First-principles data

Crystal	Symmetry	Case	Method	Heat of formation [eV/atom]	measured
hexagonal LaCuAgZn3	P-6m2	-	r2SCAN	-0.3	-
orthorhombic Mg2CdO3	Immm	-	OFR2	-2.2	-
LiCdGe	P21/c	-	r2SCAN	-0.2	-
triclinic Au8ZnGa2	P-1	-	r2SCAN	-0.1	-
Zn2GaGeI3	Pmm2	-	r2SCAN	-0.4	-
tetragonal Au12Zn3In	P4/mmm	-	r2SCAN	-0.1	-
pyrite iron disulfide	-	-	r2SCAN	-0.5	formation enthalpy = -171.5 kJ/mol (pyrite, 298 K)
orthorhombic Sc2ZrMoO8	Cmmm	-	r2SCAN	-3.2	-
tetragonal bismuth dioxide	P42/mnm	initial structure: rutile	PBEsol	-1.0	-
CaYAuGe	F-43m	-	r2SCAN	-0.8	-
SrCaCr(PO4)2	P-1	-	r2SCAN+U	-2.9	-
tetragonal AgCuCdSnSe2S2	P-4	2/2 superlattice	MACE-MPA-0 (machine-learned potential)	-0.4	-